Q: What does MPB, on r2SCAN+rVV10 with the gap of HSE06 give for LiSrN [P42/mmc] (remark: the shortest wavelength that was tried)?
A: The shortest anomalous-dispersion wavelength λ_min of a waveguide is 1196 nm.